{"compound": "trigonal niobium manganese gallium carbide NbMnGaC", "space_group": "P3̄m1, #164", "method": "r2SCAN meta-GGA", "Nb 4d contribution to N(E_F) in states per eV per Nb atom": 0.66, "Mn 3d contribution to N(E_F) in states per eV per Mn atom": 0.69, "Ga 4s contribution to N(E_F) in states per eV per Ga atom": 0.009, "Ga 4p contribution to N(E_F) in states per eV per Ga atom": 0.13, "C 2p contribution to N(E_F) in states per eV per C atom": 0.058}
{"compound": "tetragonal potassium silver magnesium fluoride K₃Ag₂MgF₉", "space_group": "P4/mmm, #123", "method": "r2SCAN meta-GGA", "Ag 4d contribution to N(E_F) in states per eV per Ag atom": 0.90, "F 2p contribution to N(E_F) in states per eV per F atom": 0.14}
{"compound": "tetragonal rubidium sodium aluminum silicide RbNaAl₂Si₂", "space_group": "P4mm, #99", "method": "r2SCAN meta-GGA", "Al 3p contribution to N(E_F) in states per eV per Al atom": 0.038, "Si 3p contribution to N(E_F) in states per eV per Si atom": 0.31}
{"compound": "orthorhombic zirconium niobium carbide ZrNb₂C₃", "space_group": "Immm, #71", "method": "r2SCAN meta-GGA", "Zr 4d contribution to N(E_F) in states per eV per Zr atom": 0.28, "Nb 4d contribution to N(E_F) in states per eV per Nb atom": 0.49, "C 2p contribution to N(E_F) in states per eV per C atom": 0.17}
{"compound": "tetragonal lanthanum manganese gold germanide La₂MnAu₃Ge₄", "space_group": "P4̄m2, #115", "method": "r2SCAN meta-GGA", "La 5d contribution to N(E_F) in states per eV per La atom": 0.39, "La 4f contribution to N(E_F) in states per eV per La atom": 0.063, "Mn 3d contribution to N(E_F) in states per eV per Mn atom": 0.18, "Au 5d contribution to N(E_F) in states per eV per Au atom": 0.091, "Ge 4s contribution to N(E_F) in states per eV per Ge atom": 0.033, "Ge 4p contribution to N(E_F) in states per eV per Ge atom": 0.23}
{"compound": "Ca2IrGe3", "space_group": "Fmmm", "method": "r2SCAN meta-GGA", "Ca 3d contribution to N(E_F) in states per eV per Ca atom": 0.32, "Ir 5d contribution to N(E_F) in states per eV per Ir atom": 0.83, "Ge 4s contribution to N(E_F) in states per eV per Ge atom": 0.017, "Ge 4p contribution to N(E_F) in states per eV per Ge atom": 0.48}
{"compound": "cubic indium titanium sulfide InTi₄S₈", "space_group": "F4̄3m, #216", "method": "r2SCAN meta-GGA", "In 5s contribution to N(E_F) in states per eV per In atom": 0.012, "In 5p contribution to N(E_F) in states per eV per In atom": 0.018, "Ti 3d contribution to N(E_F) in states per eV per Ti atom": 0.35, "S 3p contribution to N(E_F) in states per eV per S atom": 0.025}
{"compound": "Y8PTe3Se3", "space_group": "R-3m", "method": "r2SCAN+rVV10", "Y 4d contribution to N(E_F) in states per eV per Y atom": 0.55, "P 3p contribution to N(E_F) in states per eV per P atom": 0.025, "Te 5s contribution to N(E_F) in states per eV per Te atom": 0.003, "Te 5p contribution to N(E_F) in states per eV per Te atom": 0.063, "Se 4p contribution to N(E_F) in states per eV per Se atom": 0.045}